First-principles data

With DFT-r2SCAN, we obtain for CaSmSi2 (space group Pmmn, #59) a unit-cell volume of 186.9 Å³, a number of formula units Z of 2 and a volume per atom of 23.36 Å³.